Calculated properties

Formula  Space group  Method  Remark  Result
PtGeO4  Fdd2  r2SCAN meta-GGA  -  total magnetization per formula unit 0.00 Bohr magnetons
Ti2SnO6  No. 162  r2SCAN meta-GGA  -  total spin moment 0.00 μB/formula unit
Zr2FeP  No. 38  r2SCAN meta-GGA  -  magnetic moment per formula unit 0.00 μB
La4NiN4  I4/mmm  GGA-PBEsol  -  net magnetic moment 0.00 μB per formula unit
aluminum antimonate  No. 65  r2SCAN meta-GGA  -  total spin moment 0.00 μB/formula unit
2-manganese tetraphosphide  -  r²SCAN+rVV10  -  total spin moment 0.00 μB/formula unit
Ni2ScSbO6  No. 146  r2SCAN meta-GGA  -  total magnetic moment 0.00 μB/formula unit
NaNi2O4  P2/m  r²SCAN+U  the magnetic order is undecided  magnetic moment 0.00 μB per formula unit
HfMnCoPt  No. 47  BLYP  another spin order may be lower  magnetic moment per formula unit 3.86 μB
cubic calcium ruthenium trioxide  -  DFT-LDA  doubtful; another spin order may be lower  total magnetization per formula unit 1.15 Bohr magnetons
TiBiRu2O6  No. 146  HSEsol  another spin order may be lower  total spin moment per formula unit 1.0 μB
K2NaScBr6  No. 146  r2SCAN meta-GGA  -  net magnetic moment 0.00 μB/formula unit